DFT results

compound; space group; method; remark; bulk-to-shear modulus ratio; longitudinal wave speed c_L [km/s]; transverse sound velocity [km/s]; v_m [km/s]; T_Debye [K]; minimal lattice thermal conductivity (k_min) [W/m·K]
GaSc3Te2; C2/m, no. 12; r2SCAN; metallic, and in good metals electrons carry most of the heat; 1.69; 4.68; 2.69; 2.99; 307; 0.67
Y4Pd3Ag; Pmm2; r2SCAN; metallic, and in good metals electrons carry most of the heat; 3.20; 4.07; 1.91; 2.15; 226; 0.54
Al2B6Co21; Fm-3m, no. 225; r2SCAN; metallic, and in good metals electrons carry most of the heat; 2.49; 6.64; 3.40; 3.80; 532; 1.6
CCr2Zn; P6_3/mmc, no. 194; r2SCAN; metallic, and in good metals electrons carry most of the heat; 1.33; 6.71; 4.11; 4.54; 602; 1.6
HfNi2P2Y; P6_3/mmc, no. 194; r2SCAN; metallic, and in good metals electrons carry most of the heat; 1.74; 5.97; 3.40; 3.78; 451; 1.1
Ag5O10P2; P-1, no. 2; r2SCAN; -; 2.60; 4.04; 2.03; 2.28; 285; 0.80
AuBaIn2Sn; I4mm, no. 107; r2SCAN; metallic, and in good metals electrons carry most of the heat; 2.42; 3.15; 1.63; 1.82; 179; 0.39
NbFeAl2; P4/mmm; r2SCAN; metallic, and in good metals electrons carry most of the heat; 1.48; 6.88; 4.10; 4.54; 558; 1.4